Calculated properties

| Compound | Symmetry | Case | Theory | Directionally averaged hole effective mass (harmonic mean) [m0] |
|---|---|---|---|---|
| Ga5Al3Se5S3 | P3m1, No. 156 | at 3 GPa | r2SCAN+D3(BJ) | 0.450 |